Co₈Si₃Ge (Pm, no. 6) by PBE => volume of the conventional unit cell 130.6 Å³, number of formula units Z 1, volume per atom 10.88 Å³
BiSbSeTe₂ (R3m, no. 160) by PET-OMat-S+D3(BJ) (machine-learned potential) => volume of the conventional unit cell (hexagonal axes) 459.1 Å³, number of atoms in the cell 15, volume per atom 30.61 Å³
NaAg₄Sb₂ (R3̄m, no. 166) by r²SCAN => volume of the conventional unit cell (hexagonal axes) 479.8 Å³, number of atoms in the cell 21, volume per atom 22.85 Å³
WMn₂Zn (P4/mmm, no. 123) by HSE12 (remark: doubtful) => volume of the conventional unit cell 62.77 Å³, number of atoms in the cell 4